First-principles data

Boltzmann equation in PET-MAD, on a structure that the potential relaxed and DFT didn't gives rhombohedral LiMgAlF6 (No. 146) (temperature: 300) a mean LTC at 300 K (phonon Boltzmann equation, machine-learned force field) of 6.22 W m-1 K-1, a largest principal value of the lattice thermal conductivity tensor at 300 K (machine learning interatomic potential, phonon BTE) of 6.61 W m-1 K-1, a phonon thermal conductivity κph in the direction where it is lowest, from the Boltzmann equation with an ML potential at 300 K of 6.02 W m-1 K-1, a ratio of maximum to minimum directional lattice thermal conductivity at 300 K from the Boltzmann transport equation with a machine learning interatomic potential of 1.10, an average isotopically pure lattice thermal conductivity at 300 K (BTE, machine-learning potential) of 6.24 W m-1 K-1 and a phonon ⟨Γ/ω⟩ at 300 K (MLIP, BTE) of 2.80 %.